DFT results

orthorhombic HfZrTi₂Se₈ (hafnium zirconium titanium selenide) (space group C222); GFN1-xTB (tight binding); conventional cell volume (24 atoms): 576.9 Å³; volume per atom: 24.04 Å³
trigonal AuSrGeH (space group P3m1); r2SCAN; conventional cell volume: 75.88 Å³; number of atoms in the cell: 4; volume per atom: 18.97 Å³